tetragonal NbP(001) on a tetragonal AlGaAs$_2$(100) [zincblende (110)] substrate by r²SCAN+rVV10 -> shortest interatomic distance across the interface 2.59 Å
(1 0 1) SnCu$_3$F$_8$ surface (C222, no. 21), top layer CuF$_2$, then CuSnF$_4$ by r2SCAN meta-GGA -> azimuthally averaged tensile surface stress 0.0 N/m